First-principles data

r2SCAN meta-GGA gives monoclinic OsHg2Na2O6 (C2/m) an energy above the convex hull of 36 meV/atom, a cohesive energy per atom of 3.65 eV/atom, a ρ_calc of 6.92 g/cm^3 and an energy of formation including the spin-orbit interaction of -1.095 eV/atom.
r2SCAN+rVV10 gives triclinic C16H17N3O2 (P-1) an energy above the convex hull of 144 meV/atom, a cohesive energy per atom of 5.00 eV/atom and a ρ_calc of 1.37 g/cm^3.
r2SCAN+rVV10 predicts that monoclinic Tl3AsCl6 (P2_1/c) has an energy above the convex hull of 34 meV/atom, a cohesive energy per atom of 2.86 eV/atom, a ρ_calc of 5.18 g/cm^3 and an energy of formation including the spin-orbit interaction of -1.008 eV/atom.
r2SCAN meta-GGA predicts that BaZn3ScGaO7 (P63mc) has an energy above the convex hull of 0.0 meV/atom, a cohesive energy per atom of 4.95 eV/atom and a ρ_calc of 5.54 g/cm^3.
r2SCAN+U+rVV10 predicts that triclinic TcCu2KCl8 (P-1) has an energy above the convex hull of 49 meV/atom and a ρ_calc of 3.10 g/cm^3.
r2SCAN+rVV10 gives orthorhombic AlY3S (Pnma) an energy above the convex hull of 20 meV/atom, a cohesive energy per atom of 5.09 eV/atom and a ρ_calc of 4.29 g/cm^3.
r2SCAN meta-GGA predicts that tetragonal CdNa6O4 (P4_2/nmc) has an energy above the convex hull of 0.0 meV/atom, a cohesive energy per atom of 3.09 eV/atom and a ρ_calc of 3.31 g/cm^3.
r2SCAN meta-GGA predicts that monoclinic ZrBaF6 (P2_1/c) has an energy above the convex hull of 0.0 meV/atom, a cohesive energy per atom of 5.80 eV/atom and a ρ_calc of 5.01 g/cm^3.
r2SCAN meta-GGA predicts that CaMnSe2 (P-3m1) has an energy above the convex hull of 86 meV/atom, a cohesive energy per atom of 4.14 eV/atom and a ρ_calc of 4.54 g/cm^3.
r2SCAN+rVV10 gives monoclinic C11H16BNO4 (P2_1) an energy above the convex hull of 142 meV/atom, a cohesive energy per atom of 4.81 eV/atom and a ρ_calc of 1.37 g/cm^3.
r2SCAN+U predicts that Ni4O(PO4)2 (P21/c) has an energy above the convex hull of 38 meV/atom and a ρ_calc of 4.67 g/cm^3.
r2SCAN meta-GGA predicts that hexagonal CoCN2 (P6_3/mmc) has an energy above the convex hull of 109 meV/atom, a cohesive energy per atom of 5.38 eV/atom and a ρ_calc of 4.04 g/cm^3.
r2SCAN+rVV10 gives monoclinic HfRbSe3 (C2/m) an energy above the convex hull of 65 meV/atom, a cohesive energy per atom of 4.49 eV/atom, a ρ_calc of 5.60 g/cm^3 and an energy of formation including the spin-orbit interaction of -1.364 eV/atom.
r2SCAN+rVV10 gives Cs4OAt2 (I4/mmm) an energy above the convex hull of 39 meV/atom, a ρ_calc of 4.89 g/cm^3 and an energy of formation including the spin-orbit interaction of -1.385 eV/atom.
r2SCAN+rVV10 gives Rb2SnTe2 (Cmc21) an energy above the convex hull of 61 meV/atom, a cohesive energy per atom of 2.91 eV/atom, a ρ_calc of 4.37 g/cm^3 and an energy of formation including the spin-orbit interaction of -0.878 eV/atom.
r2SCAN+rVV10 predicts that rhombohedral CaK4Br6 (R-3c) has an energy above the convex hull of 8 meV/atom, a cohesive energy per atom of 3.42 eV/atom and a ρ_calc of 3.06 g/cm^3.